First-principles data

Calculations on KRbSi$_{6}$As$_{6}$ (Cm, #8) with ensemble Monte Carlo (on r2SCAN's valleys corrected by HSE06) yield a peak electron drift velocity of 0.75 10⁷ cm/s, a field E at which electron v$_{d}$ reaches 90% of v$_{max}$ of 150 kV/cm, an electron mobility parallel to the electric field (Monte Carlo) of 71 cm²/(V s), an ensemble-averaged electron energy at a field strength of 100 kV/cm of 0.075 eV, an electron ⟨v⟩ over the first 50 nm travelled at F = 100 kV/cm of 0.53 10⁷ cm/s and a drift velocity of electrons in an electric field of 100 kV/cm of 0.54 10⁷ cm/s.